Calculated properties

We ran DFT-PBEsol on LiHgP (F4̄3m, no. 216) and found that its B_0 is 61 GPa.